Simulation summary

We ran r²SCAN+rVV10 on the 119Sn nuclear gamma resonance (NGR) spectrum of SnSiP in Cmcm and found that its isomer shift against CaSnO3 or SnO2 (Sn) is 2.87 mm/s, its quadrupole splitting (Sn) is -0.77 mm/s, its field gradient Vzz (Sn) is 8.11 ×10²¹ V/m² and its field gradient's asymmetry (Sn) is 0.95.